- Sn3Zr5N [P6_3/mcm], neutral Zr vacancy (V_Zr) (8-fold site), relative to the pure elements, supercell of 36 atoms: DFT-HSE06 (remark: doubtful: it includes the strain energy of another functional's geometry) formation energy E_f 2.1 eV
- ScNa2KI6 [R3], neutral I vacancy (V_I) (site 2 of 2), relative to the pure elements, supercell of 30 atoms: DFT-HSE06 (remark: doubtful: it includes the strain energy of another functional's geometry) formation energy E_f 2.7 eV
- BiBa4TeO [P2_1/m], neutral Ba vacancy (V_Ba) (14-fold site), relative to the pure elements, supercell of 28 atoms: DFT-r2SCAN formation energy E_f -0.2 eV
- SnGe5 [P3m1], neutral Ge-on-Sn antisite defect (Ge_Sn) (site 1 of 2), Sn-rich environment, 48 atoms per supercell: SevenNet-0 (machine-learned potential) formation energy E_f -0.1 eV